[r2SCAN0] Hf2ZrO6 [C2/m, No. 12]: magnetic moment = 0.00 μB per formula unit